Simulation summary

## La2Rh3IrP4 (P-4m2, #115)
r2SCAN meta-GGA results
absorptive part ε_2 of the interband dielectric function averaged from 800 to 2500 nm: 26

## Y4GeAs3 (Pm-3m, #221)
r2SCAN meta-GGA results
volume per atom: 24.8 Å³ per atom